compound; symmetry; case; method; remark; result
Sr10Sb4O3; I4/mmm, no. 139; -; r2SCAN+rVV10; -; formation enthalpy -1.80 eV per atom
ordered W0.5Mo0.5Si0.5Ge1.5; Cm, no. 8; neutral vacant germanium site (next to 3 Ge, 3 Mo, 2 Si and 2 W), 36-atom cell, μ_i = μ_i(pure element); PET-OMat-S (machine-learned potential); -; E_form 1.30 eV
Ca2LaRuO6; P-1, no. 2; -; r2SCAN; -; "Ca-projected mean phonon frequency 223 cm⁻¹; La-projected mean phonon frequency 128 cm⁻¹; Ru-projected mean phonon frequency 263 cm⁻¹; O-projected mean phonon frequency 393 cm⁻¹"
AlAsSb (Sb content 68.75%)/AlGaSb (Al content 81.25%) heterojunction, (110) orientation, at the in-plane lattice constant of GaSb; -; -; HSE06 + spin-orbit coupling; -; "CBO (Al0.8125Ga0.1875Sb − AlAs0.3125Sb0.6875) 0.113 eV; VBO (AlAs0.3125Sb0.6875 − Al0.8125Ga0.1875Sb) -0.215 eV; theoretical band gap of AlAs0.3125Sb0.6875 1.460 eV; theoretical band gap of Al0.8125Ga0.1875Sb 1.359 eV"
Sr6TiO8 (100) surface; Fm-3m, no. 225; outermost layer Sr2TiO4, subsurface O, from the bulk band edges; r2SCAN; -; surface electron affinity 0.65 eV
Y4PSeS2; P2/m, no. 10; -; r2SCAN; -; "interband contribution to ε_2 at 0.5 eV 22; interband contribution to ε_2 at 0.75 eV 14; interband contribution to ε_2 at 1 eV 17; interband contribution to ε_2 at 1.25 eV 7.4; interband contribution to ε_2 at 1.5 eV 4.0; interband contribution to ε_2 at 2 eV 1.9"
TiW; Cmmm, no. 65; -; r2SCAN; -; "electric field gradient V_zz at Ti -3.79 ×10²¹ V/m²; EFG asymmetry parameter η at the Ti site 0.53; magnitude of e²qQ/h at the Ti site 22.6 MHz; frequency of the uppermost Ti NQR line 4.71 MHz; electric field gradient V_zz at W 18.7 ×10²¹ V/m²; EFG asymmetry parameter η at the W site 0.72"
orthorhombic-I hafnia; -; -; r2SCAN; -; "a-axis thermal pressure coefficient at 300 K 4.0 MPa/K; thermal pressure coefficient along the b axis at 300 K 4.0 MPa/K; ∂P_c/∂T at constant strain at 300 K 4.2 MPa/K"
YPd2Al2; P4/nmm; -; r2SCAN; -; maximum ρλ over the transport axes 18.5 ×10⁻¹⁶ Ω m²
Heusler Ru2MnGa; -; -; r2SCAN; -; "shortest Ru–Ga bond length 2.58 Å; shortest Ru–Mn bond length 2.58 Å"
Sc4Rh3Cu; P4/mmm; (110) surface, 9.0 Å film; r2SCAN+SOC; -; electronic DOS in a window of about ±0.2 eV centered on the Fermi energy 0.655 states/eV per atom
LiGeNbO5; Pnma; -; r2SCAN; -; "strongest infrared line wavenumber 692 cm⁻¹; integrated molar absorption coefficient of the strongest IR band 2072 km/mol; total integrated IR intensity 8469 km/mol; max. polar LO freq. 980 cm⁻¹"
glassy Si0.51Sr0.34Al0.15O1.58; -; -; r2SCAN+rVV10; a learned potential made the glass; "mass density ρ_m 3.281 g/cm³; elastic modulus 65.206 GPa; mean cationic coordination number ⟨CN⟩ 5.021; average bond distance 2.111 Å; ΔE_f -3.179 eV per atom"
C2/m Ga2O3(100) on F-43m SiC(110); -; -; r2SCAN+rVV10; -; "interface separation energy 2.32 J/m2; minimum distance across the interface d_min 1.64 Å; interface dipole -1.13 eV"
Sc9Ga3O2; P-3m1, no. 164; -; r2SCAN; -; "plasma energy 2.18 eV; rms electron group velocity at E_F 2.57 ×10⁵ m/s; ρ_0 × λ 28.1 ×10⁻¹⁶ Ω m²; ħω_p,min 1.87 eV; highest plasma frequency ω_p in any direction 2.32 eV; ρ × λ (best axis) 24.0 ×10⁻¹⁶ Ω m²"
K2NaNpO4; P2/m, no. 10; -; r2SCAN; -; "theoretical E_g^dir 1.31 eV; theoretical E_g^SOC 1.14 eV"
Ca3Ni2Ga3; Cmcm, no. 63; -; r2SCAN; -; "average Bader charge of Ca 1.34 e; average Bader charge of Ni -0.95 e; average Bader charge of Ga -0.70 e"
BaY2O4 (barium yttrium oxide); Pnma, no. 62; n-type conduction; HSE06 + spin-orbit coupling; -; "absolute Seebeck coefficient S(T = 900 K) at doping level N = 1e+18 cm⁻³ -594 μV K⁻¹; absolute Seebeck coefficient S(T = 900 K) at doping level N = 1e+19 cm⁻³ -397 μV K⁻¹; absolute Seebeck coefficient S(T = 900 K) at doping level N = 1e+20 cm⁻³ -207 μV K⁻¹; absolute Seebeck coefficient S(T = 900 K) at doping level N = 1e+21 cm⁻³ -60 μV K⁻¹"
Al4As2Se3; Cm, no. 8; -; r2SCAN+rVV10; -; formation enthalpy -0.82 eV per atom
C16H13ClOS; Cc, no. 9; -; r2SCAN+rVV10; -; "occupation n_2p per C atom 2.8; VBM-referenced center of mass of the occupied C 2p partial DOS -5.28 eV; occupation n_1s per H atom 0.7; VBM-referenced center of mass of the occupied H 1s partial DOS -6.17 eV; occupation n_2p per O atom 4.6; VBM-referenced center of mass of the occupied O 2p partial DOS -3.41 eV"
ordered CuGa0.5Al0.5S2; I-42m, no. 121; -; PBEsol; -; bulk modulus 90 GPa
SrAuGa6; P4/mmm; -; r2SCAN; -; DOS(E_F) 0.29 per eV per atom
BaSc4Si5O17; P21/m; -; HSE06; -; theoretical band-gap energy 6.44 eV
Ca3Al2O6; I4/mmm; (101) surface, 7.2 Å film; PBEsol; -; surface ionisation energy 5.12 eV